DFT results

r2SCAN predicts that AuAgCu2 (#8) has a resistivity × MFP, worst axis of 9.23 ×10⁻¹⁶ Ω m². r2SCAN gives Zn2Ir4ZrMg (#123) a resistivity × MFP, worst axis of 12.1 ×10⁻¹⁶ Ω m². r2SCAN predicts that Ga2Ni3 (#166) has a resistivity × MFP, worst axis of 16.9 ×10⁻¹⁶ Ω m². r2SCAN predicts that MnNi6Ge (P4/mmm) has a resistivity × MFP, worst axis of 11.2 ×10⁻¹⁶ Ω m² and a current spin polarization of 48 %. r2SCAN gives Zr4CoBi2 (I4/mcm) a resistivity × MFP, worst axis of 89.1 ×10⁻¹⁶ Ω m². r2SCAN+rVV10 predicts that SnY6Sb2Te3 (#12) has a resistivity × MFP, worst axis of 27.7 ×10⁻¹⁶ Ω m². r2SCAN gives Ni8Ir2Ga (C2/m) a resistivity × MFP, worst axis of 15.5 ×10⁻¹⁶ Ω m² and a current spin polarization of 37 %. r2SCAN+rVV10 predicts that LaSn2Bi2 (Cmcm) has a resistivity × MFP, worst axis of 21.3 ×10⁻¹⁶ Ω m². r2SCAN predicts that Zr3Pd2CuZn3 (P-62m) has a resistivity × MFP, worst axis of 31.2 ×10⁻¹⁶ Ω m². r2SCAN predicts that Sn3AuPt4Ba2 (#115) has a resistivity × MFP, worst axis of 42.6 ×10⁻¹⁶ Ω m². r2SCAN gives In8Bi (I4/mmm) a resistivity × MFP, worst axis of 10.9 ×10⁻¹⁶ Ω m². r2SCAN gives Pd3Rh3Ta2 (#47) a resistivity × MFP, worst axis of 26.4 ×10⁻¹⁶ Ω m². r2SCAN predicts that ScAgGa (P63/mmc) has a resistivity × MFP, worst axis of 15.8 ×10⁻¹⁶ Ω m² and a current spin polarization of 3 %. r2SCAN gives Mo2Nb2Ti5 (#12) a resistivity × MFP, worst axis of 13.7 ×10⁻¹⁶ Ω m². r2SCAN gives AuRuZr2 (#123) a resistivity × MFP, worst axis of 13.4 ×10⁻¹⁶ Ω m². r2SCAN gives Au2Pt2Y5 (#64) a resistivity × MFP, worst axis of 40.0 ×10⁻¹⁶ Ω m². r2SCAN predicts that InAu4 (#74) has a resistivity × MFP, worst axis of 17.6 ×10⁻¹⁶ Ω m². r2SCAN predicts that ScHfFeRu (P4mm) has a resistivity × MFP, worst axis of 91.3 ×10⁻¹⁶ Ω m². r2SCAN predicts that AuCu15Pt4 (#123) has a resistivity × MFP, worst axis of 11.6 ×10⁻¹⁶ Ω m². r2SCAN predicts that InZr3N (#12) has a resistivity × MFP, worst axis of 78.9 ×10⁻¹⁶ Ω m². r2SCAN gives Ni4Sr2GeP3 (#115) a resistivity × MFP, worst axis of 21.6 ×10⁻¹⁶ Ω m². r2SCAN predicts that MgLa2Ge3 (#62) has a resistivity × MFP, worst axis of 284 ×10⁻¹⁶ Ω m². r2SCAN gives Zn3PtY2 (#25) a resistivity × MFP, worst axis of 16.6 ×10⁻¹⁶ Ω m². r2SCAN predicts that Ga2Zn2YLa (#156) has a resistivity × MFP, worst axis of 158 ×10⁻¹⁶ Ω m².